Calculated properties

| Formula | Symmetry | Theory | Result |
|---|---|---|---|
| CuAs4S3Cl | Pbcm, #57 | r2SCAN+rVV10 | C44 10.1 GPa; C55 10.8 GPa; C66 7.4 GPa |
| Sn2TeS | R-3m, #166 | r2SCAN+rVV10 | C11 92.9 GPa; C12 28.8 GPa; C13 39.3 GPa; C33 73.3 GPa; C44 49.8 GPa; C14 20.3 GPa |
| weberite strontium pyroantimonate | - | r²SCAN | C11 288 GPa; C12 107 GPa; C13 71.1 GPa; C22 246 GPa; C23 95.3 GPa; C33 261 GPa |
| SrVSbO6 | P-31c | r²SCAN | C11 231 GPa; C12 124 GPa; C13 55.6 GPa; C33 109 GPa; C44 39.6 GPa; C15 20.5 GPa |
| Zr4Ni | P-1, #2 | r²SCAN | C24 4.5 GPa; C25 11.0 GPa; C26 2.8 GPa; C34 -3.5 GPa; C35 0.5 GPa; C36 -6.0 GPa |
| Ba2Fe3HP6O22 | P-1, #2 | r2SCAN+U | C44 48.0 GPa; C55 35.0 GPa; C66 45.4 GPa; C14 1.7 GPa; C15 -18.9 GPa; C16 -3.9 GPa |
| BaNiZn2 | Cmcm, #63 | r²SCAN | C44 19.5 GPa; C55 40.6 GPa; C66 18.4 GPa |
| Cu4AgSn | F-43m, #216 | r²SCAN | C11 160 GPa; C12 105 GPa; C44 40.0 GPa |
| Ba8Sr6Pt | R-3 | r²SCAN | C11 23.5 GPa; C12 6.2 GPa; C13 3.8 GPa; C33 22.4 GPa; C44 4.3 GPa; C14 -2.0 GPa |
| CaCoSnO4 | Imma, #74 | r2SCAN+U | C44 59.8 GPa; C55 53.2 GPa; C66 10.9 GPa |
| Mg2HgSe3 | Cc, #9 | r2SCAN+rVV10 and r2SCAN | C44 13.1 GPa; C55 13.4 GPa; C66 18.1 GPa; C15 6.5 GPa; C25 -6.9 GPa; C35 -0.3 GPa |
| Cu2Al2SeS3 | C2, #5 | r²SCAN | C44 48.5 GPa; C55 32.4 GPa; C66 50.5 GPa; C15 -12.3 GPa; C25 1.3 GPa; C35 14.9 GPa |